Compound, Theory, Binding energy [meV/Å²], Spacing [Å]
CF on InSe, r2SCAN+rVV10, 11.8, 3.05